Task: estimate the r²SCAN result for ZrNiAu (Pnma).
Answer: theoretical band gap 0.00 eV